Task: estimate the DFT-PBE result for κ-Fe3AlC in Pm-3m.
Answer: magnetic moment 0.62 μB/atom

Q: What does DFT-r2SCAN give for tetragonal Ta4NiBeH2 in I422, tetragonal?
A: The magnetic moment is 0.00 μB/atom.

Task: estimate the r2SCAN+rVV10 result for rhombohedral HfBe4C3 in R-3m, rhombohedral.
Answer: magnetic moment 0.00 μB/atom

Task: estimate the DFT-r2SCAN result for hexagonal AuTaS2 in P63/mmc, hexagonal.
Answer: magnetic moment 0.00 μB/atom

Q: What does DFT-r2SCAN give for tetragonal BaTaPN4 in I-4, tetragonal?
A: The magnetic moment is 0.00 μB/atom.

Q: What does r2SCAN+rVV10 give for monoclinic Na2ZnGeS4 in Pc, monoclinic?
A: The magnetic moment is 0.00 μB/atom.

Task: estimate the DFT-r2SCAN result for cubic Mg2AgGe in Fm-3m, cubic.
Answer: magnetic moment 0.00 μB/atom

Q: What does DFT-r2SCAN give for Ba2ScVO6 in Fm-3m?
A: The magnetic moment is 0.00 μB/atom.

Task: estimate the DFT-r2SCAN result for CrB-type ScGa (remark: the magnetic order is undecided).
Answer: magnetic moment 0.09 μB/atom

Q: What does r2SCAN+rVV10 give for cubic Sr3Zn3As4 in I-43d, cubic?
A: The magnetic moment is 0.00 μB/atom.

Q: What does DFT-r2SCAN give for Co2HfGe in Fm-3m?
A: The magnetic moment is 0.50 μB/atom.

Task: estimate the DFT-r2SCAN result for Li2RhO3 in C2/m (remark: the magnetic order is undecided).
Answer: magnetic moment 0.17 μB/atom

Q: What does DFT-r2SCAN give for orthorhombic La2Th in Immm, orthorhombic?
A: The magnetic moment is 0.00 μB/atom.

Task: estimate the r2SCAN+D4 result for trigonal ScBr3 in P-31m, trigonal.
Answer: magnetic moment 0.00 μB/atom

Q: What does DFT-r2SCAN give for ScZrAu2 in Pm?
A: The magnetic moment is 0.00 μB/atom.

Task: estimate the DFT-PBE result for trigonal Pd3P2S8 in P-3m1, trigonal.
Answer: magnetic moment 0.00 μB/atom